Simulation summary

Formula	Space group	Theory	Result
zirconium disulphide (ZrS₂)	P6₃mc	rev-vdW-DF2	cell volume (Z = 2) 136.5 Å³
YGaN₂	R3̄m	GGA-PBE	cell volume (hexagonal axes, 12 atoms) 146.6 Å³; volume per atom 12.22 Å³
Hg3Mg3Se5Te	P3m1	HSE	cell volume 348.4 Å³; number of atoms in the cell 12
ScTiAu₄Al₂	P4/mmm	r²SCAN	cell volume (8 atoms) 136.0 Å³; volume per atom 17.00 Å³